Computed values

Crystal  Symmetry  Method  Remark  Result
ZnHfRuO₆  P-42₁m  r2SCAN  the magnetic order is undecided  net moment 2.00 μB/formula unit
MnFe₃N₄  P-43m  PBEsol  -  magnetic moment 0.48 μB/formula unit
Hf₂CoCuSn₂  P-4m2  r2SCAN  -  total spin moment 0.00 μB per formula unit
PdRuO₄  Cmmm  r2SCAN  -  magnetic moment per formula unit 0.00 μB
Ta₃N₂  P6₃/mmc  r2SCAN+rVV10  -  magnetic moment 0.00 μB/formula unit
Fe₅Pb₂Ge  I4/mmm  r2SCAN  another spin order may be lower  net magnetic moment per f.u. 12.70 μ_B
Ag6Cr2MnF18  P-3m1  r2SCAN  another spin order may be lower  net moment per formula unit 6.99 μB
LuFe₂Si₂  I4/mmm  r2SCAN  -  total spin moment 4.94 μB/formula unit
Zr₃Ni₅  Cmcm  r2SCAN  -  total magnetic moment per formula unit 0.00 μB
CaCu₂  Imma  PBEsol  -  net moment per formula unit 0.00 μB
TiW₂B₆  P6₃/mmc  PBE  -  total magnetic moment 0.00 μB/formula unit
Fe2B2O5  P-1  r2SCAN  in its own antiferromagnetic order  magnetic moment per formula unit 0.00 μB
Pb2GaTaO6  R3  PBE  -  M_tot 0.00 μB per formula unit
SrMnPb  P4/nmm  r2SCAN  not the ground state  net magnetic moment 4.61 μB per formula unit
Ti₄SnSb  I4mm  r2SCAN  -  magnetic moment per formula unit 0.00 μB
BeC₇N₂  I-4m2  r2SCAN  -  M_tot 0.00 μB per formula unit
NaCl-type lanthanum monosulphide  -  r2SCAN+rVV10  -  magnetic moment 0.00 μB per formula unit
α-bismuth(III) telluride  -  r2SCAN+rVV10  -  total spin moment 0.00 μB per formula unit
BaAl₆Ge₂  P4/mmm  PBEsol  -  magnetic moment per formula unit 0.00 μB
Ti₆PdZn  Pm-3  r2SCAN  -  M_tot 0.00 μB per formula unit
MgSnP2  I-42d  HSE06  -  magnetic moment 0.00 μB/formula unit
CsCrF₃  I4/mcm  r2SCAN  -  total magnetic moment 0.00 μB/formula unit
LiTiPd₂  Fm-3m  r2SCAN  -  magnetic moment 0.00 μB/formula unit
Cr₂Zr₂TiO₁₂  C2/c  r2SCAN  -  net moment per formula unit 0.00 μB
LaNiAsO  P4/nmm  r2SCAN  -  net moment 0.00 μB/formula unit
Ba₈Ge₁₉WSi₁₂O₇₂  Pm  r2SCAN  -  total magnetic moment 0.00 μB per formula unit
Sr₂ScReO₆  Fm-3m  PBEsol  doubtful; another spin order may be lower  net magnetic moment 0.61 μB/formula unit
NbRh4Pt4  I4/mmm  r2SCAN  -  total spin moment per formula unit 0.00 μB
AlB2-type CrB2  P6/mmm  r2SCAN  -  net magnetic moment per f.u. 0.00 μ_B
r-boron nitride  R3m  r2SCAN  -  magnetic moment per formula unit 0.00 μB
SrRh₂O₆  P-31m  PBEsol  other calculations of this phase find no net moment  total spin moment 1.12 μB per formula unit
delafossite silver cobaltite  R-3m  r2SCAN+U  -  net magnetic moment 0.00 μB per formula unit